Computed values

Compound	Symmetry	Method	Remark	Harmonic mean of the directional hole effective masses [m0]
CsSnGaF6	P1	DFT-HSE06	doubtful	2.479